Computed values

Calculations on Si substituting for C in Nb3Al2C (space group P4132) (1 in 4) with DFT-LDA yield a calculated gap between filled and empty levels of 0.000 eV. Calculations on O at the S position in AgSbS (space group Pnma, no. 62) (1 in every 8 substituted) with PBEsol+D3(BJ) yield a calculated gap between filled and empty levels of 0.064 eV. Calculations on Ga7P2As3Sb2 (space group P1, no. 1) with vdW-DF3-opt2 yield a calculated gap between filled and empty levels of 0.000 eV. With r2SCAN50, we obtain for Li at the Nb position in zeta-diniobium pentoxide (1 in every 8 substituted) a calculated gap between filled and empty levels of 5.899 eV, a net spin moment of the cell of 4 μB and a largest spin moment on one atom of 1.457 μB.